Calculated properties

TiVC (space group P4/nmm) was studied in SCAN, where its volume of the conventional unit cell equals 69.41 Å³ and its number of formula units Z equals 2.
L12 Pd3Sn (space group Pm-3m) was studied in DFT (PBE), where its unit cell volume equals 65.88 Å³, its number of atoms in the cell equals 4 and its volume per atom equals 16.47 Å³.
Within r2SCAN meta-GGA, HfW7N8 (space group Cmmm) is found to have a volume of the conventional unit cell of 338.1 Å³, a number of formula units Z of 2 and a volume per atom of 10.57 Å³.
Hf2GeSi3 (space group C2) was studied in r2SCAN meta-GGA, where its unit cell volume equals 196.6 Å³ and its number of formula units Z equals 2.
Within SevenNet-l3i5 (machine-learned potential), TiMnAu4 (space group C2/m) is found to have a unit-cell volume (12 atoms) of 207.5 Å³.
Lu2BiCl2 (space group P-3m1) was studied in r²SCAN+rVV10, where its unit cell volume (5 atoms) equals 133.7 Å³.
elpasolite-type Cs2AgInF6 was studied in MACE-MPA-0 (machine-learned potential), where its volume of the conventional unit cell (40 atoms) equals 794.1 Å³.
MgTiTa (space group P4/nmm) was studied in r2SCAN meta-GGA, where its unit cell volume equals 115.3 Å³ and its number of formula units Z equals 2.
Within r²SCAN+U, TaMoO4 (space group I41md) is found to have a volume of the unit cell of 288.5 Å³, a number of formula units Z of 4 and a volume per atom of 12.02 Å³.
Within SevenNet-0 (machine-learned potential), Sn2Ge2STe3 (space group R3m) is found to have a conventional cell volume (hexagonal axes, 24 atoms) of 703.6 Å³ and a volume per atom of 29.32 Å³.
In2AlSb3 (space group I-4m2) was studied in PET-OMat-S (machine-learned potential), where its unit cell volume equals 411.4 Å³, its number of formula units Z equals 2 and its volume per atom equals 34.29 Å³.
Within PET-OMAD-S (machine-learned potential), GaAl2PN2 (space group P3m1) is found to have a unit cell volume of 81.59 Å³, a number of formula units Z of 1 and a volume per atom of 13.60 Å³.
GaGeSb (space group R-3m) was studied in SevenNet-l3i5 (machine-learned potential), where its unit-cell volume (hexagonal axes) equals 495.7 Å³ and its number of atoms in the cell equals 18.
Within r2SCAN meta-GGA, Mg6AgGa2 (space group P-62m) is found to have a unit-cell volume of 176.2 Å³, a number of formula units Z of 1 and a volume per atom of 19.57 Å³.
Cu2TiAl (space group I4/mmm) was studied in r2SCAN meta-GGA, where its unit cell volume (32 atoms) equals 429.4 Å³.
Ti6Sn5 (space group P63/mmc) was studied in r2SCAN meta-GGA, where its volume of the conventional unit cell equals 423.7 Å³ and its number of atoms in the cell equals 22.
Within DFT-LDA, ScPdZn (space group Cmcm) is found to have a volume of the conventional unit cell (12 atoms) of 194.0 Å³.
BaMg4Ga2Si (space group P4/mmm) was studied in DFT-LDA, where its unit cell volume equals 181.5 Å³ and its number of formula units Z equals 1.
Within PET-MAD-S 1.6 (machine-learned potential), rock-salt GeC is found to have a unit-cell volume (8 atoms) of 81.49 Å³.
NiBeSi (space group P-62m) was studied in r2SCAN meta-GGA, where its unit cell volume equals 92.52 Å³, its number of atoms in the cell equals 9 and its volume per atom equals 10.28 Å³.
Ti5Se3S (space group Cm) was studied in DFT (PBEsol), where its unit cell volume (Z = 2) equals 307.5 Å³.
Within HSE06 hybrid DFT, Ta2ZnAl (space group Amm2) is found to have a unit-cell volume of 130.6 Å³, a number of formula units Z of 2 and a volume per atom of 16.32 Å³.
Within r²SCAN+U, NiIn2O5 (space group C2/c) is found to have a unit cell volume (32 atoms) of 352.0 Å³.
Within TM, B1 InP is found to have a unit cell volume of 162.1 Å³ and a number of atoms in the cell of 8.
Within r2SCAN meta-GGA, Sc5In3 (space group P63/mcm) is found to have a unit cell volume (Z = 2) of 381.8 Å³.
Within HSE06 hybrid DFT, Zr3Sn (space group Cmcm) is found to have a cell volume V (16 atoms) of 354.4 Å³.
α-Zr (space group P63/mmc) was studied in revTPSS, where its conventional cell volume (2 atoms) equals 45.73 Å³.
Within r2SCAN meta-GGA, La3Pt2Ga4 (space group C2/m) is found to have a unit cell volume of 414.0 Å³ and a number of atoms in the cell of 18.
rhombohedral SbI3 (space group R-3) was studied in PBE+D3, where its unit cell volume (hexagonal axes, 24 atoms) equals 1013 Å³.
Within DFT-LDA, FeAlGe (space group P4/nmm) is found to have a conventional cell volume (6 atoms) of 81.21 Å³.
MnCoB3 (space group Cmcm) was studied in r2SCAN meta-GGA, where its volume of the conventional unit cell equals 155.6 Å³, its number of atoms in the cell equals 20 and its volume per atom equals 7.780 Å³.
Within r2SCAN meta-GGA, CuFeCl4 (space group P-42c) is found to have a unit cell volume (12 atoms) of 296.9 Å³.